Simulation summary

AgInSe2 in R-3m
functional: r²SCAN
net moment m per formula unit: 0.00 μ_B

tetragonal LaYMn4Si4 in P4/mmm
functional: GGA-PBE
remark: other calculations of this phase find no net moment
net moment m per formula unit: 7.05 μ_B

CrMn2AlB4 in Pmmm
functional: r²SCAN
net moment m per formula unit: 0.00 μ_B

hexagonal LiCdGa in P6/mmm
functional: r²SCAN
net moment m per formula unit: 0.00 μ_B

monoclinic CdGa6Te10 in C2
functional: r²SCAN+rVV10
net moment m per formula unit: 0.00 μ_B

Cr2AsSe in P-6m2
functional: r²SCAN
net moment m per formula unit: 7.0 μ_B

Cs2LiMgInSn3 in C2/m
functional: r²SCAN
net moment m per formula unit: 0.00 μ_B

W2SiO6 in C2/m
functional: r²SCAN
net moment m per formula unit: 0.00 μ_B